{"compound": "SrCa4InAl5 intermetallic", "space_group": "P-6m2", "method": "r2SCAN", "bulk modulus B [GPa]": 42}
{"compound": "Pd2Ag3Au4 intermetallic", "space_group": "C2/m", "method": "r2SCAN", "density of states at the Fermi level [per eV per atom]": 0.26}